DFT results

| formula | space group | theory | unit cell volume [Å³] | number of formula units Z |
|---|---|---|---|---|
| BaPt2 | Fd-3m | PBEsol | 492.4 | 8 |